Simulation summary

crystal	symmetry	case	method	electronic specific heat coefficient Cel/T [mJ/(mol K²)]
Sc2Ni2Ge	Immm	+1% biaxial strain in the (010) plane	PBEsol+DMFT	9.050
Rh2Co8Ni	C2/m	-	PBEsol+DMFT	175.8
Co5Al	Cmmm	-	PBEsol+DMFT	74.04
Co2GaGe	Fm-3m	+1.5% biaxial strain in the (001) plane	PBEsol+DMFT	20.244
V5S4 (101) surface	I4/m	5.9 Å film	PBEsol+DMFT	27.873
CaRu2P2	Fmmm	-	PBEsol+DMFT	3.355
SrPdZnAsSb	P4/nmm	-	PBEsol+DMFT	5.715
Nb5Cu	P2/m	-	PBEsol+DMFT	18.090